First-principles data

compound; space group; functional; ΔE_f [eV per atom]
ZnCaSr; P4/nmm; HSE06; -0.1
CuRh2Fe; Fm-3m; r2SCAN; -0.1